Computed values

Pt<sub>3</sub>NiLa<sub>2</sub>Sb<sub>4</sub> [P-4m2, No. 115]
functional: DFT (r2SCAN)
interband ε2 (0.5 eV): 67
interband ε2 (0.75 eV): 47
interband ε2 (1 eV): 23
interband ε2 (1.25 eV): 18
interband ε2 (1.5 eV): 17
interband ε2 (2 eV): 17